Computed values

| Compound | Space group | Theory | Resistivity of a square wire of width 8 nm at room temperature [μΩ-cm] |
|---|---|---|---|
| ScGe | Cmcm | DFT (PBEsol) | 15.4 |
| CuSr | P63/mmc | DFT (PBEsol) | 22.8 |